DFT results

When Sr2IrNbO6 (Fm-3m) is calculated with r2SCAN, the highest NQR line (O) is 1.32 MHz.